* SrNiAuCd (space group R3m, #160), under biaxial strain of +3% in the (11-20) plane: PBEsol+DMFT electronic specific heat coefficient C<sub>el</sub>/T 5.468 mJ/(mol K²)